Computed values

* HfCaBr6 in R-3: r²SCAN+rVV10 magnetic moment 0.00 μB/atom
* Cu2MnAl-type GaCrFe2: GGA-PBEsol magnetic moment 0.25 μB/atom; vs experiment: saturation moment per atom 0.65 μB (L2_1)
* ordered Sr0.25Ca0.75O in I4/mmm: r²SCAN magnetic moment 0.00 μB/atom
* AgF3 in C2/c: HSE magnetic moment 0.00 μB/atom
* CrW4 in I4/m: r²SCAN magnetic moment 0.00 μB/atom
* Hf2SnO6 in P21/c: r²SCANh magnetic moment 0.00 μB/atom
* PtRb2I4 in P4/mmm: r²SCAN+rVV10 magnetic moment 0.00 μB/atom
* Al5C3N in P63mc: GGA-PBE magnetic moment 0.00 μB/atom
* KNi2As2 in I4/mmm: r²SCAN+rVV10 magnetic moment 0.00 μB/atom
* OsPdAs4 in Fdd2: GGA-PBEsol magnetic moment 0.00 μB/atom
* BiPt3P in P4mm: GGA-PBEsol magnetic moment 0.00 μB/atom
* BaPtSi in P63/mmc: r²SCAN magnetic moment 0.00 μB/atom
* Cs2PbTa2O7 in Imm2: r²SCAN magnetic moment 0.00 μB/atom
* Sc2NCl in P6_3/mmc: r²SCAN+rVV10 magnetic moment 0.00 μB/atom
* AgTl2SbSe4 in I-42m: r²SCAN magnetic moment 0.00 μB/atom
* K5V3F20 in C2/m: r²SCAN+rVV10 magnetic moment 0.00 μB/atom
* RePbO4Cl in Pmn2_1: r²SCAN magnetic moment 0.00 μB/atom
* Cs2GeI3Cl in Cmc2_1: r²SCAN+rVV10 magnetic moment 0.00 μB/atom
* Ti3NbO8 in C2/m, ε_[100] = +2.4%, uniaxial: GGA-PBE magnetic moment 0.04 μB/atom
* HfBa2S4 in I4/mmm: r²SCANh magnetic moment 0.00 μB/atom
* Pb2AcK in Fm-3m: r²SCAN+rVV10 magnetic moment 0.00 μB/atom
* Ta2CaS4 in Pnnm: r²SCAN magnetic moment 0.00 μB/atom
* Li3KSiO4 in P1: r²SCAN magnetic moment 0.00 μB/atom
* Sr2GeP4 in I-42d: r²SCAN magnetic moment 0.00 μB/atom